Computed values

## cubic niobium nitride (100) on a potassium uranate (001) substrate
r2SCAN+rVV10 results
shortest film–substrate distance: 2.14 angstrom
interfacial dipole: 1.21 eV